Simulation summary

Ag2HgGeSe2S2 [C2]
functional: r2SCAN+rVV10
elastic constant (C44): 14.6 GPa
elastic constant (C55): 11.6 GPa
elastic constant (C66): 19.6 GPa
elastic constant (C15): -4.8 GPa
elastic constant (C25): -1.2 GPa
elastic constant (C35): 5.2 GPa

Ca2ZnSb2 [Cmc21]
functional: r2SCAN+rVV10 and r2SCAN
elastic constant (C11): 106 GPa
elastic constant (C12): 35.4 GPa
elastic constant (C13): 29.8 GPa
elastic constant (C22): 78.8 GPa
elastic constant (C23): 26.6 GPa
elastic constant (C33): 36.6 GPa

GaHf₄GeC₂ [P6̄m2, No. 187]
functional: r2SCAN meta-GGA
elastic constant (C11): 304 GPa
elastic constant (C12): 80.7 GPa
elastic constant (C13): 91.3 GPa
elastic constant (C33): 283 GPa
elastic constant (C44): 113 GPa

Fe₄Hf₂ScSi₄ [C2/m, No. 12]
functional: r2SCAN meta-GGA
elastic constant (C44): 110 GPa
elastic constant (C55): 106 GPa
elastic constant (C66): 120 GPa
elastic constant (C15): 19.4 GPa
elastic constant (C25): -3.7 GPa
elastic constant (C35): -11.9 GPa

Sr2Co(SeO3)3 [P-1]
functional: r2SCAN+U
elastic constant (C24): 7.7 GPa
elastic constant (C25): -1.2 GPa
elastic constant (C26): 2.6 GPa
elastic constant (C34): 2.8 GPa
elastic constant (C35): 2.9 GPa
elastic constant (C36): -3.8 GPa

SnCa₂O₂S₂ [C2/m, No. 12]
functional: r2SCAN meta-GGA
elastic constant (C11): 100 GPa
elastic constant (C12): 22.7 GPa
elastic constant (C13): 60.3 GPa
elastic constant (C22): 137 GPa
elastic constant (C23): 45.6 GPa
elastic constant (C33): 112 GPa

ordered Ba₀.₅Ca₀.₅Se [R3̄m, No. 166]
functional: r2SCAN+rVV10
elastic constant (C11): 78.8 GPa
elastic constant (C12): 25.3 GPa
elastic constant (C13): 32.5 GPa
elastic constant (C33): 78.2 GPa
elastic constant (C44): 36.9 GPa
elastic constant (C14): 10.5 GPa

AlZnZr [P6̄m2, No. 187]
functional: r2SCAN meta-GGA
elastic constant (C11): 232 GPa
elastic constant (C12): 54.2 GPa
elastic constant (C13): 74.7 GPa
elastic constant (C33): 182 GPa
elastic constant (C44): 107 GPa

InZn₂Cu [P2₁/m, No. 11]
functional: r2SCAN meta-GGA
elastic constant (C46): -0.8 GPa

In₃AgCu₂Y₂Ca [Amm2, No. 38]
functional: r2SCAN meta-GGA
elastic constant (C11): 85.4 GPa
elastic constant (C12): 61.3 GPa
elastic constant (C13): 58.6 GPa
elastic constant (C22): 120 GPa
elastic constant (C23): 39.2 GPa
elastic constant (C33): 119 GPa

C₁₀H₁₀O₅Pb [P1̄, No. 2]
functional: r2SCAN+rVV10
elastic constant (C44): 11.3 GPa
elastic constant (C55): 9.1 GPa
elastic constant (C66): 12.0 GPa
elastic constant (C14): -6.0 GPa
elastic constant (C15): -4.0 GPa
elastic constant (C16): 1.9 GPa

orthorhombic cesium perchlorate
functional: r2SCAN meta-GGA
elastic constant (C44): 2.4 GPa
elastic constant (C55): 5.6 GPa
elastic constant (C66): 8.6 GPa

TiTaAl2 [P4/mmm]
functional: r2SCAN meta-GGA
elastic constant (C11): 198 GPa
elastic constant (C12): 141 GPa
elastic constant (C13): 103 GPa
elastic constant (C33): 217 GPa
elastic constant (C44): 133 GPa
elastic constant (C66): 121 GPa

cobalt monosilicide [C2/m, No. 12]
functional: r2SCAN meta-GGA
elastic constant (C44): 97.3 GPa
elastic constant (C55): 146 GPa
elastic constant (C66): 137 GPa
elastic constant (C15): -33.2 GPa
elastic constant (C25): 16.1 GPa
elastic constant (C35): -22.1 GPa

Zr₃Se [I4̄, No. 82]
functional: r2SCAN meta-GGA
elastic constant (C11): 188 GPa
elastic constant (C12): 85.2 GPa
elastic constant (C13): 72.7 GPa
elastic constant (C33): 215 GPa
elastic constant (C44): 45.1 GPa
elastic constant (C66): 62.1 GPa

La₃GeTe₂ [Immm, No. 71]
functional: r2SCAN+rVV10
elastic constant (C44): 21.1 GPa
elastic constant (C55): 63.6 GPa
elastic constant (C66): 20.9 GPa

lithium nickel oxide [C2/m, No. 12]
functional: r2SCAN+U
elastic constant (C44): 67.2 GPa
elastic constant (C55): 54.6 GPa
elastic constant (C66): 94.6 GPa
elastic constant (C15): 15.6 GPa
elastic constant (C25): -7.0 GPa
elastic constant (C35): 6.0 GPa

La4IrSn2 [C2/m]
functional: r2SCAN meta-GGA
elastic constant (C46): -1.9 GPa

Ga₅Zn₂Ag₅ [C2/m, No. 12]
functional: r2SCAN meta-GGA
elastic constant (C11): 102 GPa
elastic constant (C12): 71.5 GPa
elastic constant (C13): 50.7 GPa
elastic constant (C22): 122 GPa
elastic constant (C23): 70.2 GPa
elastic constant (C33): 117 GPa

SnZn₂AuCa [I4mm, No. 107]
functional: r2SCAN meta-GGA
elastic constant (C11): 87.8 GPa
elastic constant (C12): 44.0 GPa
elastic constant (C13): 65.7 GPa
elastic constant (C33): 98.1 GPa
elastic constant (C44): 15.2 GPa
elastic constant (C66): 16.5 GPa

Hf₂ON₂ [P1, No. 1]
functional: r2SCAN meta-GGA
elastic constant (C11): 381 GPa
elastic constant (C12): 148 GPa
elastic constant (C13): 148 GPa
elastic constant (C22): 370 GPa
elastic constant (C23): 152 GPa
elastic constant (C33): 373 GPa

Cr₅P₄ [I4/m, No. 87]
functional: r2SCAN meta-GGA
elastic constant (C16): 17.1 GPa

SnPdTb [Pnma, No. 62]
functional: r2SCAN meta-GGA
elastic constant (C44): 43.4 GPa
elastic constant (C55): 42.8 GPa
elastic constant (C66): 38.9 GPa

SrAg2AsS4 [I222]
functional: r2SCAN meta-GGA
remark: elastically unstable
elastic constant (C44): -8.3 GPa
elastic constant (C55): -0.8 GPa
elastic constant (C66): 5.8 GPa

CsRb2PaO4 [C2/m]
functional: r2SCAN meta-GGA
elastic constant (C11): 63.0 GPa
elastic constant (C12): 19.4 GPa
elastic constant (C13): 17.5 GPa
elastic constant (C22): 145 GPa
elastic constant (C23): 18.9 GPa
elastic constant (C33): 66.6 GPa

NbTiLaO₆ [C2, No. 5]
functional: r2SCAN meta-GGA
elastic constant (C46): -8.1 GPa

C6H17NO2P2 [P-1]
functional: r2SCAN+rVV10
elastic constant (C24): -0.1 GPa
elastic constant (C25): -2.6 GPa
elastic constant (C26): 1.8 GPa
elastic constant (C34): -3.6 GPa
elastic constant (C35): 2.5 GPa
elastic constant (C36): -1.8 GPa

AlBa₃As₃ [Cmce, No. 64]
functional: r2SCAN+rVV10
elastic constant (C44): 19.7 GPa
elastic constant (C55): 13.1 GPa
elastic constant (C66): 16.7 GPa

SnNi₂Sc₂ [Immm, No. 71]
functional: r2SCAN meta-GGA
elastic constant (C44): 11.7 GPa
elastic constant (C55): 43.8 GPa
elastic constant (C66): 60.4 GPa

Sr2AlGeP [P21/m]
functional: r2SCAN+rVV10
elastic constant (C46): -0.9 GPa

NpY₂Rb₂Se₆ [C2/m, No. 12]
functional: r2SCAN+rVV10
elastic constant (C46): 6.3 GPa

KSe3 [C2]
functional: r2SCAN+rVV10
elastic constant (C46): -1.3 GPa